Task: estimate the DFT-PBEsol result for titanium molybdenum silicide (Ti3Mo3Si4) in Amm2.
Answer: cell volume V 287.0 Å³ and number of atoms in the cell 20

Q: What does r²SCAN-L give for MnPt in Pmma (remark: not the ground state)?
A: The unit-cell volume is 61.01 Å³ and the number of atoms in the cell is 4.